Computed values

| Formula | Space group | Theory | Remark | Result |
|---|---|---|---|---|
| rhombohedral Sr3Zn2In4P6 | R-3m | DFT-r2SCAN | - | density 4.71 g/cm3; E_compound − E_competing phases 2 meV per atom |
| orthorhombic BaGa2Se4 | Cccm | r2SCAN+rVV10 | without LO-TO splitting | top zone-centre optical mode 291 cm⁻¹ |
| cubic HgAl2O4 | Fd-3m | r2SCAN+rVV10 | - | density 7.04 g/cm3; E_compound − E_competing phases 102 meV per atom; atomisation energy per atom 5.24 eV atom⁻¹ |
| hexagonal LaGeSi | P63/mmc | DFT-PBEsol | - | ΔH_f -0.68 eV atom⁻¹ |